Computed values

1. Na4Zn2TiSnS2Se6 (Cm): MACE-MPA-0+D3(BJ) (machine-learned potential) conventional cell volume 772.3 Å³, number of formula units Z 2
2. Ag₄Ta₇NbF₄₈ (P1): r2SCAN+D4 conventional cell volume 867.0 Å³, number of atoms in the cell 60